Simulation summary

In the lab, SiO2 (Cc) shows a size of the birefringence of 0.004 (tridymite (monoclinic), at 589 nm) and a refractive index of 1.47 (tridymite, at 589 nm, average over directions).
Task: estimate the r²SCAN, of the electrons alone, at long wavelengths result for silica (Cc).
Answer: optical birefringence 0.003 and refractive index n 1.464

Q: What does PBEsol+U, on the structure from r²SCAN+rVV10, of the electrons alone, at long wavelengths give for Cd₂MnTe₃ (P3m1)?
A: The optical birefringence is 0.007 and the refractive index n is 2.838.